Calculated properties

Sr5Bi2O2 (P4/mmm), (102) surface, ending in half a plane of Sr over Sr and Sr / r2SCAN+rVV10 / empty surface states below conduction bottom 0.49 eV / tensile surface stress averaged over directions 0.4 N/m
Ba4MnRuO8 (Cmmm) / r2SCAN with spin–orbit coupling / magnetic anisotropy constant 0.016 MJ/m³ / magnetic anisotropy energy 0.011 meV per magnetic atom
LaPtSbO6 (P312) / DFT (r2SCAN) / distance to the next valence band 0.07 eV
lanthanum cobalt telluride (La₃CoTe) (P6₃/m) / r2SCAN+rVV10 / nearest neighbours (Co–Co) 2.31 Å / nearest neighbours (La–Co) 2.74 Å / nearest neighbours (La–Te) 3.36 Å
(010)-oriented BaAgSbSe₃ surface (P2₁/m), 12.7 Å film / DFT (r2SCAN) / surface ionization energy 4.7 eV
Dy-V-Fe compound DyV₂Fe₁₀ (Immm), (130) facet / DFT (r2SCAN) / surface energy 2.3 J/m2
rubidium lithium thorium oxide (Rb₂Li₂ThO₄) (C2/m), +1.5% biaxial strain in the (010) plane / DFT-PBEsol / lowest optical phonon at the zone centre (negative if imaginary) 37.39 cm⁻¹ / mean electronic relative permittivity 3.452 / long-wavelength refractive index (mean over directions) 1.858
Sr3CaMg8 (R3m) / DFT (r2SCAN) / wavelength (dip in reflectance) 440 nm / reflectance (dip in reflectance) 49 %
rock-salt ScS (Fm-3m), +3.6% uniaxial strain along [110], other dimensions held / TPSS / density of states within about 0.2 eV of the Fermi level 0.540 states/eV per atom / mean Fermi velocity 7.023 10⁵ m/s
Co2PtNi (I4/mmm) / PET-OMat-S (machine-learned potential) / lowest optical phonon at the zone centre (negative if imaginary) 149.5 cm⁻¹
YSc2Zn3 (P4/mmm) / DFT (r2SCAN) / net magnetic moment 0.0 μB/atom
Ac₂O₂S (P3̄m1) / DFT (r2SCAN) / electrons per atom (filled shells, S 3p) 4.6 / band centre from the valence band top (filled shells, S 3p) -0.76 eV